Computed values

Nb3MoCN2 (space group Imm2) / DFT-PBEsol / volume of the conventional unit cell 162.4 Å³ / number of atoms in the cell 14
Y2S3 (space group Pbcn) / DFT-PBEsol / volume of the conventional unit cell (Z = 4) 472.9 Å³ / volume per atom 23.64 Å³
TiWSi4 (space group F222) / PET-OMat-S (machine-learned potential) / volume of the conventional unit cell 332.9 Å³ / number of atoms in the cell 24 / volume per atom 13.87 Å³
C2HgN2 (space group I-42d) / HSE06+D3 / volume of the conventional unit cell 834.6 Å³ / number of formula units Z 8
Ir2NiSi6 (space group P-3m1) / DFT (LDA) / volume of the conventional unit cell (Z = 1) 129.7 Å³ / volume per atom 14.41 Å³
Zr2MnCoSe2 (space group R3m) / DFT-PBE / volume of the conventional unit cell (hexagonal axes, Z = 3) 302.8 Å³ / volume per atom 16.82 Å³
Ti4C2GeZn (space group P-6m2) / BEEF-vdW / volume of the conventional unit cell (8 atoms) 109.9 Å³
Ca6InGaO2 (space group Fm-3m) / r2SCAN+SOC / volume of the conventional unit cell 893.4 Å³ / number of atoms in the cell 40
MoNbS4 (space group Amm2) / rVV10 / volume of the conventional unit cell (12 atoms) 231.7 Å³
PbSn4HgSe6 (space group P2/m) / DFT-PBEsol / volume of the conventional unit cell 313.2 Å³ / number of atoms in the cell 12
Ga2NP (space group P-6m2) / rev-vdW-DF2 / volume of the conventional unit cell (Z = 1) 81.07 Å³
Li2AlB (space group F-43m) / DFT (r2SCAN) / volume of the conventional unit cell 170.4 Å³ / number of formula units Z 4